Calculated properties

Crystal & Symmetry & System & Method & Remark & Result \\
\hline
HfZrO4 & Pc & interstitial H next to interstitial H, an ordered alloy & r2SCAN & - & metastable transition level above valence band (+2/+1) 4.21 eV; metastable transition level above valence band (+1/0) 1.72 eV; metastable transition level above valence band (0/-1) 4.29 eV; metastable transition level above valence band (-1/-2) 2.06 eV \\
Y2Fe12Co5 & No. 166 & - & r2SCAN & - & density 7.40 g/cm³; energy above competing phases 87 meV/atom; cohesive energy 4.67 eV/atom; states at Fermi level 0.66 per eV per atom \\
Li4Sr2YAlSiN6 & No. 8 & - & r²SCAN+U, at the ground state's structure & - & estimated depth of Ce³⁺'s 5d level below the conduction band 0.28 eV \\
K3PaSn2S6 & No. 12 & Pa_{Sn} & HSE06 & - & transition level above valence band (+3/+2) 0.46 eV; transition level below conduction band (+3/+2) 1.60 eV; transition level above valence band (+2/+1) 1.23 eV; transition level below conduction band (+2/+1) 0.83 eV; transition level above valence band (+1/0) 1.50 eV; transition level below conduction band (+1/0) 0.56 eV \\
hexagonal samarium(0001) on a trigonal cadmium metaarsenate (10-11) substrate & - & - & r²SCAN+rVV10 with HSE06 band edges & this method failed a lab check: a barrier's change between two metals on one substrate; 4f levels left out & electron barrier -0.15 eV; hole barrier 4.37 eV \\
RbClO3 & No. 160 & - & r2SCAN & - & largest longitudinal e 0.38 C/m²; largest longitudinal d 23.1 pC/N; largest shear d 21.4 pC/N; size of hydrostatic d 14.0 pC/N; largest longitudinal g 424 mV m/N; largest thickness coupling k2 12.1 % \\
C16H32N2O9 & C2 & - & r²SCAN+rVV10 & - & nearest neighbours (H–O) 0.98 Å; nearest neighbours (C–H) 1.09 Å; nearest neighbours (C–N) 1.48 Å \\
BeZn2Te3 & No. 44 & - & PBEsol & - & volume 25.8 Å³ per atom \\